Computed values

r2SCAN+D3(BJ) gives VSe2 [R3m] a unit cell volume (hexagonal axes, 9 atoms) of 182.6 Å³.

DFT (PBEsol) predicts that In2GaAlSb4 [Amm2] has a unit cell volume of 506.4 Å³ and a number of formula units Z of 2.

LAK gives AlB2-type MgB2 [P6/mmm] a unit cell volume of 28.38 Å³ and a number of formula units Z of 1.

HSE06 hybrid DFT predicts that Cd3SnPb2As3Sb3 [Cm] has a unit cell volume (24 atoms) of 780.9 Å³.

HSE06 hybrid DFT gives Ca2TeSO8 [P-4m2] a unit cell volume of 344.8 Å³ and a number of formula units Z of 1.

r2SCAN meta-GGA predicts that ZrWSi2 [Pmmm] has a unit cell volume of 64.08 Å³, a number of formula units Z of 1 and a volume per atom of 16.02 Å³.

GFN1-xTB (tight binding) gives diamond cubic Sn a unit cell volume (8 atoms) of 275.5 Å³.

r2SCAN meta-GGA predicts that Ti2Mn3CoGa2 [Pn-3m] has a unit cell volume of 217.1 Å³, a number of atoms in the cell of 16 and a volume per atom of 13.57 Å³.